First-principles data

ordered W$_{0.5}$Mo$_{0.5}$SSe (Cm, monoclinic), atomically thin sheet, 2 layers by PBE+D3(BJ) => cleaving energy 0.57 J/m^2
ordered Ge$_{0.5}$Si$_{0.5}$O$_{2}$ (P$\bar{4}$2$_{1}$m, tetragonal) by HSE06 => magnetic moment 0.00 μB/atom
M-fergusonite TmNbO$_{4}$ by PBE => formation energy from the elements -3.19 eV atom⁻¹
Sr$_{2}$Ca$_{2}$SbBr$_{5}$ (Immm, orthorhombic) by r2SCAN+rVV10 with independent particles and HSE06's gap, at long wavelengths => Δn(ω→0) in the IPA 0.061, independent-particle refractive index in the long-wavelength limit 2.07
Cd$_{2}$SbO$_{2}$(PO$_{4}$) (Cmc2$_{1}$, orthorhombic) by HSE06 => formation energy from the elements -1.69 eV atom⁻¹
ZnAl$_{2}$O$_{4}$ spinel (Fd$\bar{3}$m, cubic), at 12 GPa by PBEsol => lowest ω$_{opt}$(Γ) (< 0 if imaginary) 198.0 cm^-1, orientation-averaged phonon thermal conductivity at 300 K 37.77 W/(m K), lattice thermal conductivity (κ$_{xx}$ + κ$_{yy}$ + κ$_{zz}$)/3 at 300 K with one isotope per element 39.09 W/(m K); vs expt.: ZnAl2O4 (Fd-3m) at ambient pressure: thermal conductivity = 27.3 W/(m K) (ceramic, 97.0% dense, xenon flash)
face-centered cubic La by PBEsol (remark: doubtful) => electron-phonon interaction constant lambda 3.087, mean free path l$_{e}$ of conduction electrons at 300 K 0.860 nm; vs expt.: La (α, P63/mmc): electron–phonon coupling constant = 0.76
pyrite CuS$_{2}$ by r2SCAN => magnetic moment 0.00 μB/atom
B2 RhY (Pm-3m) by revPBE (remark: doubtful) => DOS within ~0.2 eV of E$_{F}$ 0.554 states/eV per atom, mean magnitude of the group velocity on the Fermi surface 4.811 10⁵ m/s
CaPd$_{3}$Ga$_{2}$ (P6/mmm, hexagonal) by r2SCAN => mass density 7.76 g/cc, cohesive energy per atom 4.15 eV atom⁻¹, density of states at the Fermi level 0.21 per eV per atom
AlGa$_{2}$ (Fm$\bar{3}$m, cubic) by PBE (remark: doubtful) => DOS within ~0.2 eV of E$_{F}$ 0.416 states/eV per atom, mean magnitude of the group velocity on the Fermi surface 12.21 10⁵ m/s
Mo4PdP5 (P63/mmc) by a learned potential, quasi-harmonic to first order, on a structure that the potential relaxed and DFT didn't => α$_{L}$ (directional avg., 300 K, ML potential) 6.1 ppm/°C, mean α$_{L}$ (ML potential, 300–1000 K) 6.8 ppm/°C, Grüneisen γ (300 K, ML potential) 1.55, (∂P/∂T)_V at 300 K from a machine-learned interatomic potential 3.81 MPa/K, axial thermal expansivity along a at T = 300 K using a machine-learned force field 1.7 ppm/°C, MLIP-predicted axial thermal expansion coefficient α$_{b}$ at 300 K 1.7 ppm/°C